First-principles data

hybrid DFT (HSE06) run on ordered Mg0.125Cd0.875O (#156), hydrogen interstitial finished: E(+/0) - E_VBM = 1.44 eV, E_CBM - E(+/0) = 0.02 eV
DFT (r2SCAN) run on Ga1 Mg2 N4 Ta1 (#31), at 300 K finished: third- to second-order force ratio F_3/F_2 in percent at classical thermal displacements = 14, percentage contribution of four-phonon processes to the scattering of heat-carrying phonons = 2, percent of lattice heat conduction due to interband phonon tunneling = 0.00